Simulation summary

With r2SCAN+U, we obtain for TiCr2BaO6 (Cmcm) a total magnetic moment per formula unit of 0.00 μB. With r2SCAN+rVV10, we obtain for Hg3SeS2 (Imm2) a total magnetic moment per formula unit of 0.00 μB. Calculations on V2ZrO6I2 (P-3m1) with DFT (r2SCAN) yield a total magnetic moment per formula unit of 0.00 μB. With r2SCAN+rVV10, we obtain for AlNa3P2 (Ibam) a total magnetic moment per formula unit of 0.00 μB. With HSEsol, we obtain for CdPo (cadmium polonide) (F-43m) a total magnetic moment per formula unit of 0.00 μB. With hybrid DFT (HSE06), we obtain for HgCs2Se2 (I4/mmm) a total magnetic moment per formula unit of 0.00 μB. Calculations on Re2Mn2O7 (I4_1/amd) with DFT (r2SCAN) yield a total magnetic moment per formula unit of 0.00 μB. Calculations on Np2Pa2S7 (Cm) with DFT (r2SCAN) yield a total magnetic moment per formula unit of 0.00 μB. With DFT (r2SCAN), we obtain for PdIrCa6Sr2 (Fm-3m) a total magnetic moment per formula unit of 1.3 μB. Calculations on CuYS2 (Pnma) with r2SCAN+rVV10 yield a total magnetic moment per formula unit of 0.00 μB. With DFT (r2SCAN), we obtain for Tl2WO4 (thallium(I) tungstate) (Pnma) a total magnetic moment per formula unit of 0.00 μB. Calculations on GaNa2BO4 (Pc) with DFT (r2SCAN) yield a total magnetic moment per formula unit of 0.00 μB. With hybrid DFT (HSE06), we obtain for MoTa2K2TeO12 (C2) a total magnetic moment per formula unit of 0.00 μB. Calculations on cementite (Fe3C) (Pnma) with DFT-LDA yield a total magnetic moment per formula unit of 0.9 μB. Calculations on VSe (P63/mmc) with v2-sregTM (remark: not the ground state) yield a total magnetic moment per formula unit of 2.83 μB. With DFT (r2SCAN), we obtain for Fe2C (Pnnm) (remark: the magnetic order is undecided) a total magnetic moment per formula unit of 3.8 μB.